First-principles data

SrLa8Ir4 (C2/m) by r2SCAN => total spin moment per formula unit 0.00 μB
CsNdO2 (R-3m, rhombohedral) by vdW-DF2 (remark: another spin order may be lower) => total spin moment per formula unit 3.0 μB
CsK2Ag3P2 (R-3m, rhombohedral) by r2SCAN => total spin moment per formula unit 0.00 μB
Li3Ni5FeO9 (C2/m, monoclinic) by r2SCAN+U (remark: the magnetic order is undecided) => total spin moment per formula unit 2.00 μB
iseite (Mn2Mo3O8) by HSEsol => total spin moment per formula unit 0.00 μB
Co2Ag (I4/mmm, tetragonal) by AM05 (remark: another spin order may be lower) => total spin moment per formula unit 3.17 μB
Cu3Au-type CrPt3 by r2SCAN (remark: the magnetic order is undecided) => total spin moment per formula unit 0.00 μB
Cs2AgAu2 (Cmce) by r2SCAN+rVV10 => total spin moment per formula unit 0.00 μB
Sr3SiO (Pnma, orthorhombic) by HSE06 => total spin moment per formula unit 0.00 μB
NaHgAsS4 (I-4, tetragonal) by r2SCAN+rVV10 => total spin moment per formula unit 0.00 μB
Nb4PTe4 (Pbam, orthorhombic) by r2SCAN => total spin moment per formula unit 0.00 μB
SrBe2N2 (I4/mcm) by r2SCAN+rVV10 => total spin moment per formula unit 0.00 μB
SrPdCl6 (R-3m, rhombohedral) by r2SCAN+rVV10 => total spin moment per formula unit 0.00 μB
Ba3Fe2IrO9 (P-3m1, trigonal) by r2SCAN+U => total spin moment per formula unit 0.00 μB
Co2P (dicobalt phosphide) (Fm-3m, cubic) by r2SCAN+rVV10 => total spin moment per formula unit 0.00 μB
MgNbCo2 (Fm-3m) by LDA => total spin moment per formula unit 0.24 μB
CoPt2Ni5 (I4/mmm, tetragonal) by LDA => total spin moment per formula unit 5.28 μB
SrZn2As2 (P-3m1, trigonal) by r2SCAN => total spin moment per formula unit 0.00 μB
Gd3Ag2Al (P4/mmm, tetragonal) by r2SCAN (remark: another spin order may be lower) => total spin moment per formula unit 22.54 μB
Sr3FeNb2O9 (P-3m1, trigonal) by r2SCAN (remark: another spin order may be lower) => total spin moment per formula unit 3.99 μB
Ni2TiS4 (P2/m) by r2SCAN => total spin moment per formula unit 0.00 μB
tetragonal lead titanate (P4mm, tetragonal) by r2SCAN => total spin moment per formula unit 0.00 μB
K2Mg[B6O7(OH)6]2·4H2O (P-1) by r2SCAN => total spin moment per formula unit 0.00 μB
Tb2HfN2S2 (P2/m, monoclinic) by r2SCAN (remark: 4f moments left out) => total spin moment per formula unit 0.00 μB